Computed values

Q: What does DFT-r2SCAN give for Sr2AgFe2N3 in C2/c?
A: The mean Fe spin moment together with the spin it induces in its surroundings is 2.96 μB.

Task: estimate the r²SCAN+U result for Rb2Co(H2P2O7)2·2H2O in P-1.
Answer: average on-site IFC (Rb) 30 N/m, average on-site IFC (Co) 183 N/m, average on-site IFC (H) 219 N/m, average on-site IFC (P) 1043 N/m and average on-site IFC (O) 413 N/m

Task: estimate the r²SCAN+rVV10 shifted to the HSE06 gap result for RbKNa2Se2 in P4mm.
Answer: direct-transition absorption onset at α = 1 × 10⁴ cm⁻¹ 3.06 eV, calculated absorption onset relative to the band gap 0.07 eV, direct-transition absorption onset at α = 10 × 10⁴ cm⁻¹ 3.99 eV, α_direct at λ = 589 nm 0.00 per μm and ideal solar cell efficiency for a 0.5 μm thick absorber with direct absorption only 3.8 %

Q: What does DFT-HSE06 give for La2HTe2F in P-6m2?
A: The calculated smallest valence-to-conduction band separation at the same k-point is 2.45 eV, the calculated band gap including spin-orbit coupling is 1.97 eV and the calculated Eg^dir (with SOC) is 2.21 eV.

Task: estimate the DFT-r2SCAN result for Ti3V3N in Fd-3m.
Answer: V/N 13.3 Å^3/atom

Task: estimate the DFT-r2SCAN result for La2MgNi2 in Cmmm.
Answer: unsigned quadrupole coupling constant (QCC) of Mg 4.55 MHz, highest Mg NQR frequency 1.34 MHz, EFG tensor eigenvalue Vzz for Ni 4.88 ×10²¹ V/m², nickel electric field gradient (EFG) asymmetry parameter 0.36, unsigned quadrupole coupling constant (QCC) of Ni 19.1 MHz and highest Ni NQR frequency 9.75 MHz

Q: What does HSE06+BSE give for 2H-CuAlO2 in P63/mmc?
A: The binding energy Eb of the lowest-energy direct exciton is 0.588 eV, the E_opt (first bright exciton) is 3.582 eV and the index of refraction n at a wavelength of 589 nm accounting for electron-hole attraction is 2.460.

Task: estimate the DFT-HSE06 result for Tl2SiF6 in P63mc.
Answer: calculated smallest valence-to-conduction band separation at the same k-point 6.01 eV and calculated band gap including spin-orbit coupling 5.74 eV

Q: What does r²SCAN+rVV10 give for P63/mmc WSe2 (0001) covered by Pnma TlAgTe (001)?
A: The work of separation is 0.290 J/m2, the shortest interfacial contact distance is 3.28 Å and the interface dipole is -0.115 eV.

Task: estimate the DFT-r2SCAN result for MgPt4CuGa2 in R-3m.
Answer: color coordinate L* 75, CIELAB a* (+ red, − green) 1, CIE 1976 b* coordinate 5 and chroma C* 5

Q: What does DFT-r2SCAN give for CaAuP in Pnma?
A: The calculated smallest valence-to-conduction band separation at the same k-point is 0.85 eV and the calculated band gap including spin-orbit coupling is 0.77 eV.

Task: estimate the DFT-r2SCAN result for Sm3AuO6 in P-1.
Answer: effective mass of electrons at an angle of 6° to the crystallographic b axis 0.89 mₑ, conduction-band effective mass at 7° from the a axis 2.7 mₑ and electron effective mass along a direction 2° from the reciprocal axis c* 34 mₑ

Task: estimate the DFT-r2SCAN result for Mg6HgCd2 in P-62m.
Answer: EFG tensor eigenvalue Vzz for Cd 8.00 ×10²¹ V/m² and cadmium electric field gradient (EFG) asymmetry parameter 0.00

Task: estimate the DFT-r2SCAN result for Sn3Si7 in I-4m2 (-3% axial strain in the [110] direction).
Answer: lowest optical phonon frequency at Γ (imaginary shown as negative) 36.26 cm-1

Q: What does DFT-r2SCAN give for NaCuSe3 in C2/c?
A: The imaginary dielectric function ε2 (interband only) at 3 eV is 4.9 and the imaginary dielectric function ε2 (interband only) at 5 eV is 3.9.

Q: What does DFT-r2SCAN give for Pd2Zn in Pnma?
A: The distance between the nearest palladium and zinc atoms is 2.57 Å.

Task: estimate the r²SCAN+rVV10 result for NaPbZnCl5 in C2/c.
Answer: EFG tensor eigenvalue Vzz for Zn -1.99 ×10²¹ V/m², zinc electric field gradient (EFG) asymmetry parameter 0.72, unsigned quadrupole coupling constant (QCC) of Zn 5.87 MHz and highest Zn NQR frequency 1.63 MHz

Q: What does GLLB-SC give for CO2 in P42/mnm (remark: doubtful)?
A: The hole conductivity effective mass (directional harmonic mean) is 3.074 mₑ.

Q: What does DFT-r2SCAN give for Er2Os3Ga10 in P4/mbm?
A: The ε1 at 633 nm is 14 and the Im(ε) at 633 nm is 16.

Task: estimate the DFT-r2SCAN result for AcRh2Al5 in Immm.
Answer: DOS at EF 0.40 per eV per atom

Q: What does DFT-r2SCAN give for Y2MnIr3Si4 in P-4m2?
A: The distance between the nearest iridium and silicon atoms is 2.39 Å, the distance between the nearest manganese and silicon atoms is 2.47 Å and the distance between the nearest yttrium and silicon atoms is 3.10 Å.

Task: estimate the r²SCAN+rVV10 result for Ca8AuSb5 in I-4.
Answer: conduction-band effective mass parallel to the ab plane 1.3 mₑ and electron effective mass along the c axis 2.1 mₑ

Q: What does DFT-r2SCAN give for the (010) surface of PbGe51 in P1 (remark: may be polar)?
A: The surface energy per unit area is 0.97 J/m2.

Q: What does DFT-HSE06 give for Rb3Mn2Br4Cl3 in Immm?
A: The calculated smallest valence-to-conduction band separation at the same k-point is 5.15 eV.

Q: What does HSEsol give for Ag4MgZn7In4Te16 in I-4?
A: The net magnetization is 0.00 μB per atom.

Task: estimate the r²SCAN+rVV10 result for wurtzite MgTe.
Answer: S11 + S12 at 0 K 15.2 1/TPa, 0 K compliance matrix element S13 -6.40 1/TPa and 0 K compliance matrix element S33 21.5 1/TPa

Q: What does r²SCAN+rVV10 give for Mg2TeSe in Cm (at 300 K)?
A: The lattice thermal conductivity along the a axis within a single 100 nm grain is 4.0 W/m·K, the lattice thermal conductivity along the b axis within a single 100 nm grain is 5.9 W/m·K and the c-axis κph within one 100 nm crystallite is 4.4 W/m·K.

Q: What does DFT-r2SCAN give for wurtzite BAs (300 K)?
A: The force from third-order IFCs as % of that from second-order IFCs at classical thermal displacements is 11, the percent of heat-carrying phonon scattering due to four-phonon processes is 25 and the coherence contribution to lattice thermal conductivity in percent is 0.00.

Task: estimate the DFT-r2SCAN result for Cs2NbF6 in P-3m1.
Answer: enthalpy of formation -3.28 eV/atom

Q: What does DFT-r2SCAN give for WC-type HfS in P-6m2?
A: The DOS at EF is 0.057 per eV per atom.

Q: What does r²SCAN+rVV10 give for C4H6CuN6Na2O4 in P2/c?
A: The rigidity modulus is 13.6 GPa, the Young's modulus (Y) is 34.4 GPa, the Poisson's ratio (μ) is 0.26, the D_calc is 2.12 g/cc, the inverse volume compressibility is 23.3 GPa and the universal anisotropic index is 0.67.

Task: estimate the r²SCAN+rVV10 result for C12H36Br2P4Tc in I-42m.
Answer: effective density of states for holes at room temperature 3.3e+20 cm⁻³, energy separation to the next valence band of the same spin 0.83 eV and splitting between the highest spin-up and highest spin-down valence states 0.28 eV